Computed values

When K2TcCl6 (space group Fm-3m) is calculated with r2SCAN + SOC, the magnetocrystalline anisotropy (MCA) is 0.024 meV per magnetic atom.

We ran r2SCAN + SOC on Hf3Zr3CrBi2 (space group P-62m) and found that its magnetocrystalline anisotropy (MCA) is -0.22 meV per magnetic atom and its spin-only magnetisation is 0.15 T.

We ran r2SCAN + SOC on Co3RuAl4 (space group P4/mmm) and found that its magnetocrystalline anisotropy (MCA) is 0.037 meV per magnetic atom.

We ran r2SCAN + SOC on tetragonal Nb6VFe (space group I4/mmm) and found that its magnetocrystalline anisotropy (MCA) is 0.077 meV per magnetic atom.